Computed values

Q: What does PET-MAD-S 1.6 (machine-learned potential) give for SnNa2Br3I3 [Fmm2]?
A: The volume of the conventional unit cell is 1480 Å³, the number of atoms in the cell is 36 and the volume per atom is 41.12 Å³.

Task: estimate the HISS+SOC result for CuAgCaSi2 [F222].
Answer: cell volume 355.3 Å³, number of atoms in the cell 20 and volume per atom 17.77 Å³

Task: estimate the PET-OMat-S (machine-learned potential) result for CuCo2 [I4/mcm].
Answer: unit cell volume (Z = 4) 142.1 Å³

Q: What does DFT-PBE give for LaSiGeTaO8 [I-4m2]?
A: The cell volume (Z = 2) is 303.5 Å³.

Q: What does DFT-PBE give for Nb2CuBS2 [P3m1]?
A: The cell volume V (Z = 1) is 90.96 Å³.

Q: What does PET-OMAD-S (machine-learned potential) give for AlGa3InP5 [R3m]?
A: The conventional cell volume (hexagonal axes) is 636.0 Å³, the number of formula units Z is 3 and the volume per atom is 21.20 Å³.

Q: What does rev-vdW-DF2 give for Sn3SSe5 [P31m]?
A: The unit-cell volume is 231.7 Å³ and the number of atoms in the cell is 9.

Task: estimate the CHGNet 0.3.0 (machine-learned potential) result for anatase TiO2 [I41/amd].
Answer: volume of the conventional unit cell (Z = 4) 140.6 Å³

Task: estimate the DFT-r2SCAN result for Ga3InSb2As2 [P3m1].
Answer: unit cell volume 218.6 Å³ and number of formula units Z 1

Task: estimate the r²SCAN+rVV10 result for BiTeS4 [C2/m].
Answer: volume of the conventional unit cell 617.0 Å³ and number of atoms in the cell 24

Task: estimate the DFT-PBEsol result for Ir3Na3SeS5 [Cm].
Answer: volume of the unit cell (Z = 2) 431.6 Å³

Q: What does DFT-PBEsol give for In3BP3As [Amm2]?
A: The cell volume is 353.5 Å³ and the number of formula units Z is 2.

Task: estimate the DFT-r2SCAN result for RhCr3V4 [P4/mmm].
Answer: volume of the unit cell 103.4 Å³ and number of atoms in the cell 8

Q: What does DFT-r2SCAN give for La2NbO5 [Cm]?
A: The unit-cell volume (Z = 4) is 506.9 Å³ and the volume per atom is 15.84 Å³.

Q: What does DFT-r2SCAN give for Al4N3P [P3m1]?
A: The unit cell volume is 99.79 Å³ and the number of atoms in the cell is 8.

Q: What does DFT-r2SCAN give for BeCrB [Cmcm]?
A: The conventional cell volume (12 atoms) is 102.2 Å³ and the volume per atom is 8.520 Å³.

Q: What does DFT-r2SCAN give for Li2TiO3 [Pmmn]?
A: The conventional cell volume (12 atoms) is 103.3 Å³.

Task: estimate the PET-OMAD-S (machine-learned potential) result for Lu3GeS2 [P-3m1].
Answer: unit cell volume (Z = 1) 121.3 Å³ and volume per atom 20.22 Å³

Q: What does MACE-MPA-0 (machine-learned potential) give for fcc nickel?
A: The unit-cell volume (4 atoms) is 43.66 Å³.

Q: What does DFT-PBE give for CuKTeN2 [P-4m2]?
A: The volume of the conventional unit cell is 99.25 Å³ and the number of atoms in the cell is 5.

Task: estimate the r²SCAN+rVV10 result for Bi4Au2Rh [C2/m].
Answer: conventional cell volume (28 atoms) 691.0 Å³

Task: estimate the DFT-PBE result for In12Ni4Ba [Im-3].
Answer: cell volume V (34 atoms) 907.5 Å³ and volume per atom 26.69 Å³

Q: What does DFT-PBEsol give for Li2GeMoN4 [I-4]?
A: The unit-cell volume is 188.4 Å³, the number of formula units Z is 2 and the volume per atom is 11.77 Å³.

Q: What does DFT-r2SCAN give for C15 V2Zr [Fd-3m]?
A: The unit cell volume (Z = 8) is 408.5 Å³.

Task: estimate the DFT-PBEsol result for zinc-blende gallium monophosphide.
Answer: volume of the conventional unit cell 160.8 Å³ and number of formula units Z 4

Q: What does DFT-PBEsol give for In3AlO [Pm-3m]?
A: The cell volume is 104.8 Å³, the number of formula units Z is 1 and the volume per atom is 20.96 Å³.

Q: What does DFT-r2SCAN give for Zn3Ba2Si [Fmmm]?
A: The volume of the unit cell is 1329 Å³ and the number of formula units Z is 8.

Q: What does DFT-r2SCAN give for FeLaSr2O6 [Fm-3m] (remark: not the ground state)?
A: The unit cell volume (40 atoms) is 565.8 Å³.

Q: What does PET-OMat-S (machine-learned potential) give for CoVTi4 [P4/mmm]?
A: The unit-cell volume is 90.58 Å³, the number of formula units Z is 1 and the volume per atom is 15.10 Å³.

Task: estimate the CHGNet 0.3.0 (machine-learned potential) result for Ir [Fd-3m].
Answer: unit cell volume (24 atoms) 375.9 Å³

Task: estimate the vdW-DF result for Sn3HfO8 [C2] (remark: doubtful: it relaxed to a cell whose proportions differ from the given one's by over 8%).
Answer: unit-cell volume 530.4 Å³ and number of atoms in the cell 24

Task: estimate the DFT-PBE result for cassiterite (tin(IV) oxide).
Answer: volume of the conventional unit cell 75.71 Å³, number of formula units Z 2 and volume per atom 12.62 Å³